First-principles data

r2SCAN meta-GGA gives orthorhombic Ni₈AlSi₂ [#71] an unscreened Drude ħω_p of 3.68 eV, a smallest principal Drude plasma energy ħω_p of 3.07 eV, a lowest plasmon excitation energy of 18.86 eV, a Q_LSP (−ε′/ε″) at 633 nm of 0.63, a solar absorptance of an opaque sample of 35 % and a light transmittance τv of a 10 nm layer of 28 %. r2SCAN meta-GGA gives hexagonal Hf₃Pt₂AuZn₃ [#189] an unscreened Drude ħω_p of 3.70 eV, a smallest principal Drude plasma energy ħω_p of 2.26 eV, a lowest plasmon excitation energy of 13.64 eV, a solar absorptance of an opaque sample of 44 %, a light transmittance τv of a 10 nm layer of 17 % and a hyperbolic window width of 0.00 eV. r2SCAN meta-GGA gives Sc3Cu8Zn [R3m] an unscreened Drude ħω_p of 3.53 eV, a smallest principal Drude plasma energy ħω_p of 3.40 eV, a lowest plasmon excitation energy of 12.28 eV, a Q_LSP (−ε′/ε″) at 633 nm of 0.24, a solar absorptance of an opaque sample of 36 % and a light transmittance τv of a 10 nm layer of 27 %. r2SCAN meta-GGA gives tetragonal Ta₂Ir₂In [#127] an unscreened Drude ħω_p of 3.81 eV, a smallest principal Drude plasma energy ħω_p of 3.41 eV, a lowest plasmon excitation energy of 14.87 eV, a solar absorptance of an opaque sample of 44 %, a light transmittance τv of a 10 nm layer of 15 % and a hyperbolic window width of 0.00 eV. r2SCAN meta-GGA predicts that hexagonal TcOs [#187] has an unscreened Drude ħω_p of 7.87 eV, a smallest principal Drude plasma energy ħω_p of 7.51 eV, a lowest plasmon excitation energy of 10.70 eV, a solar absorptance of an opaque sample of 34 %, a light transmittance τv of a 10 nm layer of 12 % and a hyperbolic window width of 0.00 eV. r2SCAN meta-GGA gives Mg3Zn8Ga [R3m] an unscreened Drude ħω_p of 5.94 eV, a lowest plasmon excitation energy of 12.20 eV, a Q_LSP (−ε′/ε″) at 633 nm of 1.2, a solar absorptance of an opaque sample of 17 %, a light transmittance τv of a 10 nm layer of 11 % and a hyperbolic window width of 0.00 eV. r2SCAN meta-GGA predicts that YCo2Ga5 [Immm] has an unscreened Drude ħω_p of 4.12 eV, a smallest principal Drude plasma energy ħω_p of 3.57 eV, a lowest plasmon excitation energy of 14.59 eV, a solar absorptance of an opaque sample of 45 %, a light transmittance τv of a 10 nm layer of 28 % and a hyperbolic window width of 0.00 eV. r2SCAN meta-GGA predicts that orthorhombic Ag₂SbS₃ [#71] has an unscreened Drude ħω_p of 3.64 eV, a smallest principal Drude plasma energy ħω_p of 2.42 eV, a lowest plasmon excitation energy of 17.54 eV, a solar absorptance of an opaque sample of 56 %, a light transmittance τv of a 10 nm layer of 48 % and a hyperbolic window width of 0.00 eV.